HSE06+SOC gives AlTaS$_4$ in No. 10 a S (undoped, third-best conducting axis, 300 K) of -221 uV/K, a S (undoped, third-best conducting axis, 600 K) of 157 uV/K and a S (undoped, third-best conducting axis, 900 K) of 274 uV/K. DFT (LDA) gives a 2D sheet of PbZnSeTe (two layers, turned 180°, Se over Zn) an interlayer binding energy of the bilayer of 0.178 J/m^2.